Simulation summary

CuH [P63mc]
functional: rev-vdW-DF2
bulk elastic modulus: 111 GPa
experimental value: bulk modulus 72.5 GPa (298 K, DAC XRD compression)

NiAs-type MnSe, for T = 300 K
functional: DFT (r2SCAN)
phonon frequency below which 50% of the heat is carried: 79 1/cm
phonon frequency below which 90% of the heat is carried: 149 1/cm

rhombohedral CaNi2Cu [R3m, no. 160]
functional: DFT (r2SCAN)
Ca 3d contribution to N(EF) in states per eV per Ca atom: 0.14
Ni 3d contribution to N(EF) in states per eV per Ni atom: 0.64
Cu 3d contribution to N(EF) in states per eV per Cu atom: 0.12

orthorhombic MgCaZn3Te5 [Imm2, no. 44]
functional: SevenNet-l3i5 (machine-learned potential)
heat of formation: -0.73 eV/atom

La5CoGe2 [Pbam]
functional: DFT (r2SCAN)
EFG Vzz (Co): 14.2 ×10²¹ V/m²
electric field gradient asymmetry η at the cobalt nucleus: 0.15
magnitude of e²qQ/h at the Co site: 144 MHz
frequency of the uppermost Co NQR line: 30.8 MHz
EFG Vzz (Ge): 3.29 ×10²¹ V/m²
electric field gradient asymmetry η at the germanium nucleus: 0.90

triclinic SrV3(BO3)4 [P1, no. 1]
functional: r²SCAN+U
d ln μ/d ln V of the magnetic moment μ: 0.37
K: 152 GPa

monoclinic La6As3PSe2 [C2/m, no. 12]
functional: r²SCAN+rVV10
elastic shear modulus: 43.8 GPa
Young's modulus of elasticity: 110 GPa
lateral contraction ratio ν: 0.25
density ρ: 6.02 g cm⁻³
K: 74.7 GPa
A^U: 1.2

monoclinic MgAl2SiN4 [P2_1, no. 4]
functional: DFT (r2SCAN)
hydrostatic charge constant (dh): 0.9 pC/N
minimum principal converse piezoelectric coefficient d with the field along the polar axis: -2.4 pC/N
maximum shear-mode piezoelectric charge coefficient: 6.7 pC/N
maximum thickness-shear mode (TSM) coupling k²: 7.0 %

Mg2Pt4Cu2B [I4/mmm]
functional: DFT (r2SCAN)
EFG Vzz (B): 1.06 ×10²¹ V/m²
electric field gradient asymmetry η at the boron nucleus: 0.00
magnitude of e²qQ/h at the B site: 1.04 MHz
frequency of the uppermost B NQR line: 0.520 MHz

RbLuCoO3 [Cmcm]
functional: r²SCAN+U
Néel temperature TN: 11 K
mean-field critical temperature: 40 K
Curie–Weiss θ: -58 K
magnon band width: 7.0 meV
highest magnon speed: 3.2 km/s

rhombohedral LaLuAg2O6 [R32, no. 155]
functional: SevenNet-l3i5 (machine-learned potential)
remark: without LO-TO splitting
ω_max(Γ): 512 1/cm

orthorhombic CaScZr2N4 [Imma, no. 74]
functional: DFT (r2SCAN)
(ρλ)_max (worst transport axis): 19.9 ×10⁻¹⁶ Ω m²

InGaZnO4 [P2/m], Si on Ga's site, an ordered alloy
functional: hybrid DFT (HSE06)
remark: shallow levels aren't counted
charge state with the lowest formation energy at every EF in the gap: 1 e

In2(CN2)3 [R-3c]
functional: DFT (r2SCAN)
B/G ratio: 2.69
longitudinal speed of sound: 5.73 km/s
transverse wave speed cT: 2.86 km/s
mean acoustic wave velocity: 3.20 km/s
Debye temp.: 395 K
minimum lattice contribution to the thermal conductivity: 1.1 W m-1 K-1

triclinic BaLaMnNbO6 [P1, no. 1]
functional: r²SCAN+U
calculated minimum vertical gap between the valence and conduction bands: 2.55 eV

Sr2SnBi2 [Immm]
functional: r²SCAN+rVV10
density ρ: 6.90 g cm⁻³
energy above the lowest-energy combination of other phases: 38 meV/atom
crystal binding energy relative to isolated atoms: 3.25 eV/atom
density of states at the Fermi level: 0.37 per eV per atom